AgAlSiSe₄ (No. 82)
functional: HSE06
cell volume V: 349.2 Å³
number of formula units Z: 2

Sc₃AlC (No. 194)
functional: HSE06
cell volume V (Z = 2): 188.7 Å³

AlTi₂V₂N₃ (No. 194)
functional: r2SCAN
cell volume V: 172.2 Å³
number of formula units Z: 2

Ta₃Li₂ (No. 139)
functional: BEEF-vdW
cell volume V: 175.1 Å³
number of formula units Z: 2